DFT results

According to PET-OMAD-S+D3(BJ) (machine-learned potential), Sr3Ti2ZrO9 (P-3m1) has a volume of the unit cell of 183.8 Å³ and a number of formula units Z of 1.

At the PBEsol level, trigonal Ga₃In₂N₉Sc₃Y (P31m) shows a volume of the unit cell of 202.3 Å³, a number of atoms in the cell of 18 and a volume per atom of 11.24 Å³.

According to r2SCAN, orthorhombic CaLaO₆Ti₂ (Pmn2₁) has a volume of the unit cell of 235.4 Å³ and a number of atoms in the cell of 20.

According to PBEsol, cubic AuNi₇ (Fm3̄m) has a volume of the unit cell of 361.1 Å³ and a number of formula units Z of 4.

According to r2SCAN, geikielite (MgO₃Ti) has a volume of the unit cell (hexagonal axes, Z = 6) of 306.9 Å³ and a volume per atom of 10.23 Å³.

According to r2SCAN+U, tetragonal MoO₄Zn (I4̄) has a volume of the unit cell (12 atoms) of 299.8 Å³ and a volume per atom of 24.98 Å³.

According to SevenNet-0 (machine-learned potential), stannite Cu₂MnSe₄Sn has a volume of the unit cell (Z = 2) of 387.9 Å³.

According to PBE+U, monoclinic MnNiO₆Y₂ (P2₁/c) has a volume of the unit cell (20 atoms) of 223.0 Å³ and a volume per atom of 11.15 Å³.

At the r2SCAN level, rhombohedral Hf₃Pt₄ (R3̄) shows a volume of the unit cell (hexagonal axes, 42 atoms) of 745.9 Å³.

According to r2SCAN, BaAg2Te2 (C2/m) has a volume of the unit cell (Z = 2) of 313.6 Å³.

At the r2SCAN level, Rb2PdF5 (P4/mmm) shows a volume of the unit cell (Z = 1) of 154.6 Å³.

At the PET-OMat-S (machine-learned potential) level, tetragonal AuCu₅P (P4/mmm) shows a volume of the unit cell of 95.07 Å³, a number of formula units Z of 1 and a volume per atom of 13.58 Å³.

According to MACE-MPA-0 (machine-learned potential), tetragonal O₆Pb₂SnTi (P4/mmm) has a volume of the unit cell (10 atoms) of 132.4 Å³.

According to r2SCAN, orthorhombic Ba₂BiKO₅ (Immm) has a volume of the unit cell of 338.8 Å³, a number of formula units Z of 2 and a volume per atom of 18.82 Å³.

According to PBEsol, rhombohedral S₅Se₃Sn₄ (R3m) has a volume of the unit cell (hexagonal axes) of 878.4 Å³ and a number of formula units Z of 3.

At the PBEsol level, cubic AuLiScSn (F4̄3m) shows a volume of the unit cell (16 atoms) of 289.5 Å³.

At the r2SCAN level, Bi2CmO4At (P4/mmm) shows a volume of the unit cell (8 atoms) of 156.8 Å³ and a volume per atom of 19.60 Å³.

According to PET-OMAD-S (machine-learned potential), hexagonal N₂NbZr (P6̄m2) has a volume of the unit cell of 44.17 Å³, a number of atoms in the cell of 4 and a volume per atom of 11.04 Å³.

According to r2SCAN, tetragonal Ga₄Nb₂Zr (I4/mmm) has a volume of the unit cell (14 atoms) of 239.0 Å³.

At the PET-OMat-S (machine-learned potential) level, Ti3Cu2Ga (P4/mmm) shows a volume of the unit cell (6 atoms) of 89.04 Å³.

According to r2SCAN, monoclinic CrCuO₂ (C2/m) has a volume of the unit cell of 86.58 Å³ and a number of atoms in the cell of 8.

According to optB88-vdW, Li2O (Fm-3m) has a volume of the unit cell of 98.78 Å³ and a number of atoms in the cell of 12.

According to PET-MAD-S 1.6 (machine-learned potential), cubic AgSe (F4̄3m) has a volume of the unit cell of 205.4 Å³ and a number of formula units Z of 4.

According to PBE+U, tetragonal Ag₂O₁₀V₃Y₂ (I4/mmm) has a volume of the unit cell (Z = 2) of 433.2 Å³ and a volume per atom of 12.74 Å³.